Hg2CdTeSe2 (I-4m2) by HSEsol => total spin moment 0.00 μB per formula unit
CrCu2ZnN (P4/mmm) by DFT (r2SCAN) (remark: another spin order may be lower) => total magnetic moment per formula unit 2.98 μ_B
IrO(NO3)2 (P1) by r²SCAN+rVV10 => total magnetic moment per formula unit 0.5 μB
NiIr3 (Pm-3m) by WC => total magnetic moment 1.32 μB per formula unit